DFT results

| formula | space group | functional | reflectance (450 nm) [%] | reflectance (550 nm) [%] | reflectance (633 nm) [%] | reflectance (650 nm) [%] |
|---|---|---|---|---|---|---|
| Sb$_{4}$Ta$_{5}$ | I4/m | r²SCAN | 45 | 48 | 51 | 52 |
| TbCuAs2 | P4/nmm | r²SCAN | 40 | 42 | 48 | 48 |